Calculations on Au2 Gd3 In3 (#189) with r²SCAN+rVV10 (remark: the magnetic order is undecided) yield a largest atomic moment of 7.11 μB, a magnetisation of 0.00 T, a size of the spin polarisation at Fermi level of 0.00 % and a lead of parallel spins over the best other order of -8 meV per magnetic atom. Calculations on MnPt2AsF3 (Pc) with r²SCAN+rVV10 yield a largest atomic moment of 4.24 μB, a magnetisation of 0.00 T, a size of the spin polarisation at Fermi level of 0.00 % and a lead of parallel spins over the best other order of -22 meV per magnetic atom. With DFT-r2SCAN, we obtain for V2ReCo (P42/mmc) a largest atomic moment of 1.43 μB, a magnetisation of 0.44 T, a size of the spin polarisation at Fermi level of 26 % and a lead of parallel spins over the best other order of 68 meV per magnetic atom. Calculations on O4 Ti1 V2 (#227) with DFT-HSE06 yield a largest atomic moment of 2.15 μB, a magnetisation of 0.00 T and a lead of parallel spins over the best other order of -156 meV per magnetic atom. With DFT-r2SCAN, we obtain for SrV3NSe4 (Pmma) a largest atomic moment of 1.56 μB, a magnetisation of 0.00 T and a lead of parallel spins over the best other order of -17 meV per magnetic atom. With DFT-r2SCAN, we obtain for B4 Fe1 Re3 (#187) a largest atomic moment of 2.78 μB and a lead of parallel spins over the best other order of -128.9 meV per magnetic atom. Calculations on K1 Sr8 (#139) with DFT-r2SCAN (remark: the magnetic order is undecided) yield a largest atomic moment of 0.08 μB, a magnetisation of 0.04 T and a size of the spin polarisation at Fermi level of 7 %. Calculations on Ba1 Ir2 O5 (#2) with r²SCANh yield a largest atomic moment of 0.43 μB and a magnetisation of 0.00 T. With DFT-r2SCAN, we obtain for S1 Sc2 Si2 Sr1 Y2 (#123) (remark: the magnetic order is undecided) a largest atomic moment of 0.22 μB, a magnetisation of 0.07 T, a size of the spin polarisation at Fermi level of 51 % and a lead of parallel spins over the best other order of 3 meV per magnetic atom. With r²SCAN+U, we obtain for O5 Ti1 V2 (#2) a largest atomic moment of 1.43 μB, a magnetisation of 0.00 T and a lead of parallel spins over the best other order of -18.3 meV per magnetic atom. Calculations on Co4 Ge1 Nb9 (#140) with DFT-r2SCAN (remark: the magnetic order is undecided) yield a largest atomic moment of 1.31 μB, a magnetisation of 0.00 T, a size of the spin polarisation at Fermi level of 0.00 % and a lead of parallel spins over the best other order of -30 meV per magnetic atom. With DFT-r2SCAN, we obtain for Cu5 F1 O4 (#15) a largest atomic moment of 0.57 μB, a magnetisation of 0.00 T and a lead of parallel spins over the best other order of -33 meV per magnetic atom. Calculations on Ag4 Cd1 Fe2 O8 Sn1 (#13) with DFT-r2SCAN yield a largest atomic moment of 3.92 μB, a magnetisation of 0.00 T and a lead of parallel spins over the best other order of -48 meV per magnetic atom. With DFT-r2SCAN, we obtain for Co1 Ge1 Lu1 (#62) a largest atomic moment of 1.12 μB, a magnetisation of 0.00 T, a size of the spin polarisation at Fermi level of 0.00 % and a lead of parallel spins over the best other order of -58 meV per magnetic atom. Calculations on O5 Ru2 V1 (#141) with r²SCAN+U yield a largest atomic moment of 0.52 μB, a magnetisation of 0.12 T, a size of the spin polarisation at Fermi level of 100 % and a lead of parallel spins over the best other order of -6 meV per magnetic atom. Calculations on Mn1 Si1 Zr1 (#189) with DFT-r2SCAN yield a largest atomic moment of 3.25 μB, a magnetisation of 0.64 T, a size of the spin polarisation at Fermi level of 46 % and a lead of parallel spins over the best other order of 89 meV per magnetic atom.